[r2SCAN+rVV10] orthorhombic Nb2O5 (Pmmn): cell volume V (Z = 2) = 195.0 Å³, volume per atom = 13.93 Å³
[GGA-PBEsol] Ta4WC2N3 (P3m1): unit-cell volume (Z = 1) = 107.0 Å³
[r2SCAN+D3(BJ)] C6Cl4O2 (P21/c): volume of the conventional unit cell = 398.5 Å³, number of formula units Z = 2
[PET-MAD-S 1.6 (machine-learned potential)] monoclinic InAuS3 (C2/c): unit cell volume = 443.2 Å³, number of atoms in the cell = 20
[DFT-LDA] rhombohedral HfBi2MgO6 (R3): unit cell volume (hexagonal axes, 30 atoms) = 386.4 Å³
[GGA-PBEsol] hexagonal TiTaC2 (P-6m2): cell volume = 137.3 Å³, number of atoms in the cell = 12
[r2SCANh] Tl2Cu2ZrTe4 (C2/m): cell volume = 507.1 Å³, number of formula units Z = 2, volume per atom = 28.17 Å³
[r2SCAN meta-GGA] cubic Zn6ZrHf (Fm-3m): cell volume V = 518.1 Å³, number of atoms in the cell = 32
[GFN1-xTB (tight binding)] zinc-blende GaP (F-43m): volume of the unit cell (8 atoms) = 180.5 Å³
[MACE-MPA-0 (machine-learned potential)] RbAgCuBr4 (P42/mmc): unit cell volume = 507.1 Å³, number of atoms in the cell = 14, volume per atom = 36.22 Å³
[DFT-LDA] orthorhombic V2TiZrO8 (Imm2): unit cell volume = 247.2 Å³, number of formula units Z = 2
[HSE06 hybrid DFT] β-NaS (P63/mmc): conventional cell volume (8 atoms) = 178.5 Å³